Computed values

## HfCoGa in Pnma
PBE results
mean atomic volume: 15 Å³/atom

## Ta2MoS6 in No. 156
rev-vdW-DF2 results
mean atomic volume: 19 Å³/atom

## AgSe in No. 216
r2SCAN results
mean atomic volume: 26 Å³/atom

## beta-ZnB4O7
r2SCAN+rVV10 results
mean atomic volume: 7 Å³/atom